When a N substitutional on O in SrCuSbOSe<sub>2</sub> (space group P2<sub>1</sub>/m) (in the growth that favours it most) is calculated with r²SCAN with HSE06 band edges, the formation energy (charge 0, Fermi level at VBM) is 3.45 eV and the formation energy (charge -1, Fermi level at VBM) is 3.50 eV.
We ran r²SCAN with HSE06 band edges on a P substitutional on S in alpha-Tb<sub>2</sub>S<sub>3</sub> (site 4c at 0.12 0.25 0.94, in the growth that favours it most) and found that its formation energy (charge +1, Fermi level at VBM) is 0.08 eV, its formation energy (charge 0, Fermi level at VBM) is 1.39 eV and its formation energy (charge -1, Fermi level at VBM) is 2.35 eV.
We ran r²SCAN with HSE06 band edges on a vacancy on the Ta sublattice in tetragonal Ba<sub>2</sub>YTaO<sub>6</sub> (in the growth that favours it most) (remark: further charges may be stable) and found that its formation energy (charge +3, Fermi level at VBM) is 1.61 eV, its formation energy (charge +2, Fermi level at VBM) is 3.41 eV, its formation energy (charge +1, Fermi level at VBM) is 5.02 eV, its formation energy (charge 0, Fermi level at VBM) is 6.77 eV, its formation energy (charge -1, Fermi level at VBM) is 8.33 eV and its formation energy (charge -2, Fermi level at VBM) is 10.75 eV.
We ran r²SCAN+rVV10 with HSE06 band edges on Te on Cd's site in HgCdTe2 (space group P-4m2) (in the growth that favours it most) (remark: further charges may be stable) and found that its formation energy (charge +2, Fermi level at VBM) is 0.93 eV, its formation energy (charge +1, Fermi level at VBM) is 1.05 eV and its formation energy (charge 0, Fermi level at VBM) is 1.36 eV.
We ran r²SCAN with HSE06 band edges on interstitial H in Li3BO3 (space group P21/c) (in the growth that favours it most) and found that its formation energy (charge +1, Fermi level at VBM) is -1.35 eV, its formation energy (charge 0, Fermi level at VBM) is 3.59 eV and its formation energy (charge -1, Fermi level at VBM) is 6.62 eV.
When a Cr substitutional on Pt in Rb<sub>2</sub>Pt<sub>3</sub>S<sub>4</sub> (space group Fmmm) (site 8e at 0.25 0.25 0, in the growth that favours it most) is calculated with r²SCAN+rVV10 with HSE06 band edges (remark: further charges may be stable), the formation energy (charge +1, Fermi level at VBM) is -0.09 eV and the formation energy (charge 0, Fermi level at VBM) is 0.37 eV.
We ran r²SCAN+rVV10 with HSE06 band edges on an Al substitutional on Sn in Li<sub>2</sub>SnSe<sub>3</sub> (space group Cc) (in the growth that favours it most) and found that its formation energy (charge +1, Fermi level at VBM) is 0.75 eV, its formation energy (charge 0, Fermi level at VBM) is 0.87 eV and its formation energy (charge -1, Fermi level at VBM) is 1.68 eV.
We ran r²SCAN with HSE06 band edges on Pr on K's site in KSnO(PO4) (space group Pna21) (site 4a at 0.13 0.78 0.26, in the growth that favours it most) (remark: further charges may be stable) and found that its formation energy (charge +2, Fermi level at VBM) is -4.17 eV and its formation energy (charge 0, Fermi level at VBM) is 3.44 eV.
We ran r²SCAN+rVV10 with HSE06 band edges on a vacancy on the Rb sublattice in Rb<sub>6</sub>InP<sub>3</sub>S<sub>14</sub> (space group C2/c) (site 8f at 0.09 0.12 0.09, in the growth that favours it most) (remark: further charges may be stable) and found that its formation energy (charge 0, Fermi level at VBM) is 0.68 eV and its formation energy (charge -1, Fermi level at VBM) is 1.58 eV.
We ran r²SCAN with HSE06 band edges on N vacancy in wurtzite InN (space group P63mc) (in equilibrium with the phases into which the crystal would decompose) (remark: further charges may be stable) and found that its formation energy (charge +1, Fermi level at VBM) is -0.07 eV and its formation energy (charge 0, Fermi level at VBM) is 0.60 eV.
We ran r²SCAN+rVV10 with HSE06 band edges on a K substitutional on Ba in Ba<sub>4</sub>SeS<sub>3</sub> (space group Cmmm) (site 4g at 0.24 0 0, in the growth that favours it most) (remark: further charges may be stable) and found that its formation energy (charge +1, Fermi level at VBM) is 1.53 eV, its formation energy (charge 0, Fermi level at VBM) is 0.91 eV and its formation energy (charge -1, Fermi level at VBM) is 1.45 eV.
We ran r²SCAN with HSE06 band edges on a N substitutional on O in TiGeO<sub>4</sub> (space group Cmmm) (site 4h at 0.2 0 0.5, in the growth that favours it most) and found that its formation energy (charge +1, Fermi level at VBM) is 2.77 eV, its formation energy (charge 0, Fermi level at VBM) is 3.09 eV and its formation energy (charge -1, Fermi level at VBM) is 4.49 eV.
When F on O's site in SrZr(PO4)2 (space group P-1) (site 2i at 0.31 0.9 0.58, in the growth that favours it most) is calculated with r²SCAN with HSE06 band edges, the formation energy (charge +1, Fermi level at VBM) is -2.21 eV and the formation energy (charge -1, Fermi level at VBM) is 6.74 eV.
When a C substitutional on N in chalcopyrite GaAlN<sub>2</sub> (in the growth that favours it most) is calculated with r²SCAN with HSE06 band edges, the formation energy (charge +2, Fermi level at VBM) is 2.95 eV, the formation energy (charge 0, Fermi level at VBM) is 3.19 eV and the formation energy (charge -1, Fermi level at VBM) is 4.70 eV.
When H at an interstitial site (H_i) in M-type terbium tantalate (optimal growth conditions for forming the defect) is calculated with r²SCAN with HSE06 band edges, the formation energy (charge +1, Fermi level at VBM) is -1.99 eV and the formation energy (charge -1, Fermi level at VBM) is 6.07 eV.
We ran r²SCAN+rVV10 with HSE06 band edges on Cs on Rb's site in Cs2RbGe2Br7 (space group C2/m) (in equilibrium with the phases into which the crystal would decompose) (remark: Its formation energy is below zero at every Fermi level, so either the crystal takes up this defect in bulk, or a competing phase that would limit it isn't listed) and found that its formation energy (charge 0, Fermi level at VBM) is -0.17 eV.
When interstitial H in Ta<sub>2</sub>FePtSn<sub>2</sub> (space group I-42d) (in the growth that favours it most) is calculated with r²SCAN with HSE06 band edges, the formation energy (charge +1, Fermi level at VBM) is 0.39 eV and the formation energy (charge -1, Fermi level at VBM) is 2.70 eV.
When interstitial H in ScInO<sub>3</sub> (space group R-3) (in the growth that favours it most) is calculated with r²SCAN with HSE06 band edges, the formation energy (charge +1, Fermi level at VBM) is -1.87 eV and the formation energy (charge -1, Fermi level at VBM) is 6.21 eV.
We ran r²SCAN with HSE06 band edges on a Sn substitutional on Sb in Na<sub>3</sub>SbO<sub>3</sub> (space group I-43m) (in the growth that favours it most) (remark: further charges may be stable) and found that its formation energy (charge 0, Fermi level at VBM) is 0.87 eV and its formation energy (charge -1, Fermi level at VBM) is 2.99 eV.
We ran r²SCAN+rVV10 with HSE06 band edges on N on Te's site in CsNaTe (space group P4/nmm) (in the growth that favours it most) and found that its formation energy (charge +2, Fermi level at VBM) is 1.20 eV, its formation energy (charge +1, Fermi level at VBM) is 1.72 eV, its formation energy (charge 0, Fermi level at VBM) is 2.74 eV and its formation energy (charge -1, Fermi level at VBM) is 5.14 eV.
We ran r²SCAN with HSE06 band edges on interstitial H in In2AlN3 (space group Cmc21) (in the growth that favours it most) and found that its formation energy (charge +1, Fermi level at VBM) is -0.37 eV and its formation energy (charge 0, Fermi level at VBM) is 1.68 eV.
When a Mg substitutional on Na in NaYRuH<sub>6</sub> (space group F-43m) (in the growth that favours it most) is calculated with r²SCAN with HSE06 band edges, the formation energy (charge +1, Fermi level at VBM) is -2.63 eV and the formation energy (charge 0, Fermi level at VBM) is 1.25 eV.
When antisite Ag on the Cd sublattice in AgCuCdSnSe<sub>4</sub> (space group I-4) (in the growth that favours it most) is calculated with r²SCAN+rVV10 with HSE06 band edges, the formation energy (charge 0, Fermi level at VBM) is 0.62 eV and the formation energy (charge -1, Fermi level at VBM) is 0.67 eV.
We ran r²SCAN+rVV10 with HSE06 band edges on antisite Ta on the Cu sublattice in AgCu<sub>2</sub>TaSe<sub>4</sub> (space group P-42m) (in the growth that favours it most) and found that its formation energy (charge +1, Fermi level at VBM) is 2.39 eV, its formation energy (charge 0, Fermi level at VBM) is 3.42 eV, its formation energy (charge -1, Fermi level at VBM) is 5.49 eV and its formation energy (charge -2, Fermi level at VBM) is 8.29 eV.